DFT results

## AlNi15Si4 [P4/mmm]
r2SCAN meta-GGA results
E_hull: 0.0 meV/atom
atomisation energy per atom: 5.04 eV per atom
density of states at the Fermi level: 0.54 per eV per atom
γ_bare: 25.2 mJ/(mol K²)
D_calc: 8.06 g cm⁻³

## A15 PdV3 [Pm-3n]
PET-OMAD-S (machine-learned potential) results
isotropically averaged linear thermal expansion coefficient (TEC) at room temperature: 7.722 ppm/°C
Grüneisen parameter at room temperature: 1.677
CP(T = 300 K): 93.48 J/(mol K)
third-law entropy at 298.15 K: 113.28 J/(mol K)

## HfCr3Cu2Se8 [R-3m]
r2SCAN meta-GGA results
S_vib(50 K): 52 J/(mol K)
S_vib(100 K): 165 J/(mol K)
S_vib(200 K): 353 J/(mol K)
S_vib(298 K): 482 J/(mol K)
S_vib(600 K): 718 J/(mol K)
S_vib(1000 K): 895 J/(mol K)

## FeSn4 [P4/mcc], +1.5% biaxial strain in the (001) plane
PBEsol+DMFT results
remark: doubtful: the k-mesh, or the interpolation on it, may be too coarse
γ: 8.115 mJ/(mol K²)